PBEsol predicts that Sc$_3$HfB$_8$ (P6/mmm, hexagonal) has a bulk modulus B of 217 GPa.

PBEsol predicts that InPt$_2$ (P6$_3$/mmc, hexagonal) (under 20 GPa) has a V/N of 15.3 Å^3/atom.

r2SCAN gives TaCo$_2$CsS$_6$ (P-31m, trigonal) a density ρ of 4.23 g/cm³, a formation energy with respect to competing phases of 47 meV atom⁻¹ and an energy of cohesion of 4.48 eV per atom.

PBE predicts that TiTaW2 (P4/mmm) has a formation energy from the elements of 0.00 eV per atom.

PBE+D3 gives InGaS3 (Cm) (remark: doubtful: it includes the strain energy of another functional's geometry) a formation energy from the elements of -0.71 eV per atom.

r2SCAN predicts that In$_2$Ni (I4/mcm, tetragonal) has a net magnetization of 0.00 μ_B/atom.

RPBE predicts that Li$_2$NaCl$_3$ (P4$_2$/mnm, tetragonal) (compare: mixture) has a GGA-RPBE atomic volume of 26.38 Å^3/atom and an E$_{form}$ (GGA-RPBE) of -1.802 eV per atom.

Experiment gives NbB (Cmcm) a linear thermal expansion coefficient of 12.9 10⁻⁶/K (300 to 1300 K). PBEsol, quasi-harmonic to first order gives NbB (Fm-3m, cubic) a direction-averaged linear CTE at 300 K from PBEsol of 4.6 ×10⁻⁶ K⁻¹, a linear thermal expansivity α averaged from 300 K to 1000 K using the PBEsol functional of 5.8 ×10⁻⁶ K⁻¹ and a mode-averaged Grüneisen parameter at 300 K calculated with the PBEsol functional of 1.35.

r2SCAN+rVV10 gives LiOH·2H2O (P1) a density ρ of 1.59 g/cm³, a formation energy with respect to competing phases of 29 meV atom⁻¹ and an energy of cohesion of 3.68 eV per atom.

r2SCAN+rVV10 gives Ba$_6$N$_2$Te$_3$ (R-3c, rhombohedral) a net magnetization of 0.00 μ_B/atom.

r2SCAN predicts that AlGaN$_2$ (P3m1, trigonal) has a V/N of 10.9 Å^3/atom.

PBE gives AgTi (P-3m1, trigonal) a calculated VBM–CBM gap of 0.00 eV.